Computed values

Q: What does HSEsol give for Ba8CrRh7F40 (space group P-1)?
A: The volume is 14.0 Å³ per atom.

Task: estimate the r2SCAN with spin–orbit coupling result for Be2Si2AsP3 (space group C2).
Answer: undoped conductivity over relaxation time (600 K) 2.8e-05 ×10¹⁸ per Ω m s and undoped conductivity over relaxation time (900 K) 0.0036 ×10¹⁸ per Ω m s

Q: What does r2SCAN+U give for Ra2LaWO6 (space group R-3m)?
A: The computed band gap is 1.15 eV.

Q: What does r2SCAN give for Zr4CoPdAs2 (space group Pm)?
A: The electrons per atom (filled shells, As 4s) is 1.5, the band centre from the Fermi level (filled shells, As 4s) is -11.99 eV, the electrons per atom (filled shells, As 4p) is 3.8 and the band centre from the Fermi level (filled shells, As 4p) is -4.06 eV.

Q: What does r2SCAN+rVV10 give for ZrSnSeS3 (space group Pmn21)?
A: The energy above hull is 78 meV/atom, the cohesive energy is 4.62 eV/atom, the density is 4.42 g/cm³ and the formation energy with spin-orbit coupling is -1.058 eV/atom.

Q: What does r2SCAN give for Si(111)/NiSi2(111) heterointerface of type B with Se atoms occupying Si sites (1.95 x 10^14 cm^-2) (remark: an idealized interface; this method failed its lab check)?
A: The electron barrier is 0.27 eV and the hole barrier is 0.51 eV.

Q: What does HSE06 give for Al2Te3 (space group R3)?
A: The computed least direct gap is 1.43 eV, the computed band gap with spin-orbit coupling is 1.12 eV and the computed least direct gap with spin-orbit coupling is 1.16 eV.
Experimentally, Al2Te3 (phase not stated) has a band gap of 2.4 eV. Experimentally, Al2Te3 (wurtzite, P63mc) has an optical gap of 2.2 eV (300 K).

Q: What does r2SCAN give for the (10-11) surface of GdCuO2 (space group P6_3/mmc) (outermost layer half a layer of Gd, subsurface O)?
A: The filled surface states above valence top is 0.18 eV, the empty surface states below conduction bottom is 0.99 eV and the tensile surface stress averaged over directions is 0.0 N/m.

Q: What does r2SCAN shifted to the HSE06 gap give for Nb2Te3O11 (space group P2_12_12)?
A: The onset of direct absorption at 1 per μm is 4.44 eV, the computed onset above band gap is 0.57 eV, the onset of direct absorption at 10 per μm is 4.85 eV, the direct absorption at 589 nm is 0.00 per μm and the efficiency of an ideal solar cell 0.5 μm thick by direct absorption is 0.1 %.

Task: estimate the rVV10 result for ordered Sn0.25Ge0.75O (space group I4mm).
Answer: volume 16.0 Å³ per atom

Q: What does r2SCAN+rVV10 give for RbAsTe2 (space group P1)?
A: The nearest neighbours (As–Te) is 2.56 Å and the nearest neighbours (Rb–As) is 3.74 Å.

Task: estimate the r2SCAN result for Y4Pd12Si (space group Im-3m).
Answer: volume 17.2 Å³ per atom